Formula	Symmetry	Theory	Quasiparticle weight at valence top	Quasiparticle weight at conduction bottom
ScCuBaS3	No. 63	GW (G0W0 from r²SCAN)	0.73	0.76
CrTiF6	P-1	GW (G0W0 from r²SCAN)	0.60	0.63
SnCdAg2Te2Se2	No. 42	GW (G0W0 from HSE06)	0.74	0.76
La(CN2)F	Cmcm	GW (G0W0 from r²SCAN)	0.79	0.81
IrSrTeO6	No. 149	GW (G0W0 from r²SCAN)	0.71	0.72
sulvanite-type Cu3TaSe4	P-43m	GW (G0W0 from r²SCAN)	0.73	0.76
BiGeTe3	C2/m	GW (G0W0 from HSE06)	0.76	0.77
Cu2ZnSnS4	I-4	GW (G0W0 from r²SCAN)	0.67	0.73